DFT results

Formula & Space group & Method & Result \\
\hline
neodymium iron phosphide (Nd$_{2}$Fe$_{12}$P$_{7}$) & P-6 & r²SCAN & conventional cell volume 277.0 Å³; number of atoms in the cell 21; volume per atom 13.19 Å³ \\
zinc ruthenium arsenide (ZnRuAs) & P4/nmm & PBEsol & unit-cell volume 93.70 Å³; number of atoms in the cell 6 \\
Hg$_{3}$ZnSe$_{2}$Te$_{2}$ & R3m & PBEsol & cell volume V (hexagonal axes) 722.6 Å³; number of formula units Z 3; volume per atom 30.11 Å³ \\
intermetallic MgScPd$_{5}$Pt & I2$_{1}$2$_{1}$2$_{1}$ & HSEsol & unit-cell volume (Z = 4) 481.3 Å³; volume per atom 15.04 Å³ \\
tantalum niobium oxide (TaNbO$_{5}$) & P2$_{1}$/m & PET-OMat-S (machine-learned potential) & cell volume V (14 atoms) 201.6 Å³ \\
ScNi2Al3 & P6/mmm & r²SCAN & volume of the conventional unit cell (18 atoms) 265.9 Å³; volume per atom 14.77 Å³ \\
MgHg2ZnS4 & R3m & r²SCAN & cell volume (hexagonal axes) 563.5 Å³; number of atoms in the cell 24 \\
HfSnSi$_{2}$O$_{8}$ & I-4m2 & PBE & cell volume (Z = 2) 266.3 Å³ \\
Na$_{3}$WO$_{4}$Cl & P4/nmm & vdW-DF-cx & conventional cell volume 305.8 Å³; number of atoms in the cell 18 \\
Rb3PbCu2F9 & P-3m1 & r²SCAN & volume of the unit cell 237.4 Å³; number of formula units Z 1; volume per atom 15.83 Å³ \\
CsMnSbSe$_{3}$ & Cmc2$_{1}$ & r2SCAN+rVV10 & unit cell volume (Z = 4) 734.9 Å³; volume per atom 30.62 Å³ \\
C$_{19}$H$_{17}$BrO$_{2}$ & P-1 & r2SCAN+rVV10 & unit cell volume 761.3 Å³; number of atoms in the cell 78 \\
intermetallic CaRhPd$_{2}$In$_{4}$ & R-3m & r²SCAN & cell volume V (hexagonal axes) 508.6 Å³; number of atoms in the cell 24 \\
MnCoAl2 & P4/mmm & SevenNet-l3i5 (machine-learned potential) & cell volume V 49.35 Å³; number of formula units Z 1 \\
monoclinic Cs3Sc2US6 & #12 & r2SCAN+rVV10 & conventional cell volume 650.6 Å³; number of formula units Z 2 \\
ZnCN$_{2}$ & I-4m2 & HSE06 & cell volume V (Z = 2) 106.4 Å³ \\